r2SCAN gives CsPa(PO4)2 (P-3) a mh (∥ ab) of 4.2 mₑ and a hole effective mass along [001] of 5.8 mₑ.
r2SCAN gives a (10-2) slab of monoclinic Ca6Mg3Al (P2_1/m, No. 11) a work function φ of 3.2 eV.
rVV10 predicts that trigonal Hf2TiSe4Te2 (P3m1, No. 156) (+4.5% shear strain between [11-20] and [0001]) has a DOS near EF (about ±0.2 eV) of 0.281 states/eV per atom, an elastic strain energy of 1.852 meV atom⁻¹ and a τ of 0.496 GPa.
r²SCAN+rVV10 predicts that tetragonal TlCuSe (P4/nmm, No. 129) has an average on-site harmonic force constant for thallium of 30 N/m, an average on-site harmonic force constant for copper of 34 N/m and an average on-site harmonic force constant for selenium of 81 N/m.